{"formula": "In4BAs3Sb2", "sg": "Cm, #8", "xc": "r2SCAN", "V/N [Å³/atom]": 27.4}
{"formula": "KAg2FeV2O8", "sg": "P-3", "xc": "HSE06", "high-frequency dielectric constant ε∞": 4.40, "index of refraction": 2.10, "birefringence Δn": 0.027, "below-bandgap Fresnel reflectance": 0.125, "electronic polarizability [Å³ per formula unit]": 24.0}